Calculated properties

Ti3PdPtIn3 (P-6, #174)
functional: DFT-r2SCAN
Bader partial charge averaged over Ti sites: 1.32 e
Bader partial charge averaged over Pd sites: -1.36 e
Bader partial charge averaged over Pt sites: -1.71 e
Bader partial charge averaged over In sites: -0.30 e

Zr3Al4C6 (R-3m, #166)
functional: HSE06+SOC
undoped conductivity σ along lattice vector a divided by scattering time τ at room temperature: 190 ×10¹⁸ per Ω m s
undoped conductivity σ along lattice vector a divided by scattering time τ at 600 K: 190 ×10¹⁸ per Ω m s
undoped conductivity σ along lattice vector a divided by scattering time τ at 900 K: 190 ×10¹⁸ per Ω m s
c-axis electrical conductivity per relaxation time σ/τ of the undoped material at room temperature: 15 ×10¹⁸ per Ω m s
c-axis electrical conductivity per relaxation time σ/τ of the undoped material at 600 K: 16 ×10¹⁸ per Ω m s
c-axis electrical conductivity per relaxation time σ/τ of the undoped material at 900 K: 17 ×10¹⁸ per Ω m s

Si, defect pair of a substitutional C atom and an interstitial Cu atom
functional: DFT-r2SCAN
remark: the host may rearrange around C_Si–Cu_i(-1)
(-/+) level relative to the valence band maximum: 0.71 eV

Sc8Ni3 (C2/m)
functional: DFT-r2SCAN
magnetization M: 0.0 μB/atom

MgAg6Sb (P4/mmm, #123)
functional: DFT-r2SCAN
ħω_p (intraband, unscreened): 6.24 eV
minimum Drude plasma frequency over polarization directions: 6.18 eV
energy of the lowest plasmon mode: 8.88 eV
LSPR quality factor −ε′/ε″ (λ = 633 nm): 0.91
solar absorptance αs (opaque): 27 %
daylight transmission at 10 nm thickness: 29 %

Cu2CdSiTeS3 (Cm, #8)
functional: DFT-r2SCAN
centroid of the Cu-projected phonon DOS: 110 1/cm
centroid of the Cd-projected phonon DOS: 94 1/cm
centroid of the Si-projected phonon DOS: 360 1/cm
centroid of the Te-projected phonon DOS: 124 1/cm
centroid of the S-projected phonon DOS: 265 1/cm

osmium on a silicon (110) substrate
functional: r²SCAN with HSE06 band edges
Schottky barrier to the conduction band: 0.27 eV
Schottky barrier to the valence band: 0.85 eV
experimental value: Os on Si: Schottky barrier for electrons 0.7 eV (300 K, n-type)

ZnGa4 (P4/mmm, #123)
functional: DFT-r2SCAN
EFG Vzz (Zn): 0.43 ×10²¹ V/m²
Zn quadrupolar asymmetry parameter ηQ: 0.00
magnitude of e²qQ/h at the Zn site: 1.26 MHz
highest zero-field quadrupole resonance frequency of the Zn nuclei: 0.379 MHz
EFG Vzz (Ga): 2.16 ×10²¹ V/m²
Ga quadrupolar asymmetry parameter ηQ: 0.06